DFT results

Q: What does r²SCAN give for O-site N in La$_{3}$WO$_{6}$Cl$_{3}$ (space group P6$_{3}$/m)?
A: The room-temperature width of the acceptor's emission band is 0.70 eV and the defect's Huang-Rhys factor is 24.4.